Calculated properties

| formula | space group | case | theory | surface IP [eV] |
|---|---|---|---|---|
| AgAlTeS | I212121 | (101) surface, ending in Te over Al, from the bulk band edges | hybrid DFT (HSE06) | 6.0 |
| iridium diphosphide (IrP2) | P2_1/c | (100)-oriented surface, P termination above Ir, from the bulk band edges | hybrid DFT (HSE06) | 5.6 |
| copper chromite (CuCr2O4) | I4_1/amd | (110)-oriented surface, half a layer of Cu termination above 2 O, from the bulk band edges | DFT (r2SCAN) | 5.0 |
| Sb2S3 | P-1 | (001) surface, ending in S over S and Sb, from the bulk band edges | hybrid DFT (HSE06) | 5.9 |
| Lu2ZnO4 | C2/m | (311)-oriented surface, ZnO (out of ZnO4) termination above 3 O (out of ZnO4) and 2 Lu, from the bulk band edges | DFT (r2SCAN) | 6.0 |
| BaAg2SiS2Te2 | C2 | (100)-oriented surface, t_film = 10.7 Å | DFT (r2SCAN) | 5.3 |
| BaSrLaBiO6 | P-1 | (001)-oriented surface, O termination above BaSr, O and 2 O, from the bulk band edges | DFT (r2SCAN) | 4.4 |
| gallium antimonate (GaSbO4) | Cmmm | (131)-oriented surface, O termination above O and GaSb, from the bulk band edges | DFT (r2SCAN) | 7.3 |